- Ag₂HgSiS₄ in I4̄2m: DFT-r2SCAN hydrogenic donor binding energy 18.0 meV, orbit radius of a donor electron in the hydrogenic model 31.3 Å, static relative permittivity εr screening a point charge 13.0